Task: estimate the r2SCAN result for intermetallic Sc$_3$Ni$_2$Rh in No. 123.
Answer: ΔH$_f$ -0.7 eV/atom

Task: estimate the r2SCAN result for KV$_2$SbO$_8$ in No. 12.
Answer: b-axis hole mass m$_h$,b 1.8 m_e and hole effective mass along a direction 19° from [10$\bar{1}$] 2.4 m_e

Task: estimate the PET-OMat-S (machine-learned potential) result for Nb2TiVO8 in Cmmm.
Answer: incompressibility 189 GPa

Q: What does r2SCAN shifted to the HSE06 gap give for Y2Zr2S7 in Imm2?
A: The n$_∞$ is 3.09, the ε$_{inf}$ is 9.52, the index of refraction at 589 nm is 3.25, the long-wavelength birefringence is 0.074, the birefringence at a wavelength of 589 nm is 0.158 and the threshold energy for direct absorption of 1 per micrometer is 1.07 eV.

Q: What does HSE06 give for Cs$_2$Tl$_8$Al$_{10}$HfGe$_9$O$_{40}$ in No. 81?
A: The cell volume per atom is 19 Å³/atom.

Q: What does r2SCAN give for calcium zirconate in No. 55?
A: The mean atoms-in-molecules (AIM) basin volume for Ca is 12.3 Å^3, the mean atoms-in-molecules (AIM) basin volume for Zr is 9.9 Å^3 and the mean atoms-in-molecules (AIM) basin volume for O is 14.4 Å^3.

Q: What does MACE-MPA-0 (machine-learned potential) give for CuBO$_2$ in No. 122?
A: The ΔH$_f$ is -1.5 eV/atom.

Q: What does HSE06 give for the hafnium zirconium vanadium nitride Hf$_2$ZrVN$_4$ in No. 99 (lattice fixed to that of Hf$_2$ZrTiN$_4$)?
A: The density of states N(E) averaged over approximately E$_F$ ± 0.2 eV is 0.186 states/eV per atom, the spin polarization ratio near the Fermi energy is -0.09 % and the largest on-site spin moment is 2.085 μB.

Q: What does r2SCAN+SOC give for intermetallic YbNiIn$_2$ in No. 63?
A: The theoretical band-gap energy is 0.0 eV.

Q: What does rev-vdW-DF2 give for the point defect Br$_{\mathrm{Te}}$ (site 3 of 5) in ordered BiSbSe$_{0.5}$Te$_{2.5}$ in No. 8 (1 in every 15 substituted)?
A: The a is 7.520 Å, the unit cell dimension b is 4.399 Å, the lattice constant c is 19.91 Å, the doped-site bond distance d$_{avg}$, averaged over the 3 nearest neighbours is 3.130 Å and the volume change per atom is -0.248 %.

Q: What does r2SCAN with HSE06 band edges give for the point defect N$_{\mathrm{O}}$ in barium sulfate in No. 62 (direct coordinates 0.41 0.25 0.89, Wyckoff symbol 4c)?
A: The N$_{unpaired}$ (q = +3) is 0.00, the N$_{unpaired}$ (q = +2) is 1, the N$_{unpaired}$ (q = +1) is 0.00, the N$_{unpaired}$ (q = 0) is 1 and the N$_{unpaired}$ (q = -1) is 0.00.

Task: estimate the r2SCAN result for SbO$_2$(OH) in No. 14.
Answer: cell volume per atom 11 Å³/atom

Task: estimate the r2SCAN+rVV10 result for Tl3BSe3 in P21/m.
Answer: Pugh's ratio B/G 3.03, P-wave velocity V$_P$ 2.06 km s⁻¹, shear-wave speed c$_s$ 0.99 km s⁻¹, average sound speed v$_{avg}$ 1.11 km s⁻¹, Debye temperature 110 K and κ$_{min}$ 0.25 W/(m·K)

Q: What does r2SCAN give for ZrGeTeSe$_3$ in No. 36?
A: The electronic band gap at the r2SCAN level without SOC is 0.62 eV.

Q: What does r2SCAN+rVV10 give for InGaO$_3$ (0001)/ZnO (0001)A?
A: The ideal work of separation is 1.98 J/m², the shortest distance across the interface is 1.90 Å and the interface dipole potential is 0.773 eV.

Q: What does r2SCAN give for intermetallic Ag$_8$In$_4$Ga in No. 25?
A: The abs. cross section per particle volume (small sphere in water, 400–700 nm) is 13 μm²/μm³ and the abs. cross section per particle volume (small sphere in water, 700–1350 nm) is 1.7 μm²/μm³.

Task: estimate the r2SCAN result for intermetallic Mg$_3$Ga in No. 221.
Answer: cell volume per atom 20 Å³/atom

Q: What does r2SCAN+U give for the cobalt iron chromium oxide CoFeCrO$_4$ in No. 76?
A: The mean atoms-in-molecules (AIM) basin volume for Co is 8.6 Å^3, the mean atoms-in-molecules (AIM) basin volume for Fe is 9.6 Å^3, the mean atoms-in-molecules (AIM) basin volume for Cr is 7.4 Å^3 and the mean atoms-in-molecules (AIM) basin volume for O is 11.8 Å^3.

Q: What does HSE06 give for K4TlF5 in I4/m?
A: The theoretical band-gap energy is 5.6 eV.

Task: estimate the r2SCAN+U result for spinel zinc cobaltite.
Answer: a 8.068 Å
Experimentally, ZnCo2O4 (Fd-3m) has a = 8.11 Å (spinel structure).

Task: estimate the MACE-MPA-0 (machine-learned potential) result for yttrium niobate in No. 12.
Answer: min. optical phonon freq. at Γ (imag. as negative) -42.63 cm-1

Q: What does r2SCAN+U give for Ni2CrO2(BO3) in Pbam (remark: without LO-TO splitting)?
A: The highest phonon wavenumber at q = 0 (without LO–TO splitting) is 1349 cm-1.

Q: What does r2SCAN+rVV10 give for the titanium niobium telluride TiNbTe$_4$ in No. 10?
A: The ρ is 6.59 g/cm^3, the energy above the convex hull of competing phases is 27 meV/atom, the atomization energy per atom is 4.25 eV/atom and the DOS at E$_F$ is 0.59 per eV per atom.

Task: estimate the r2SCAN result for Y4Ir3Pd in P4/mmm.
Answer: theoretical band-gap energy 0.0 eV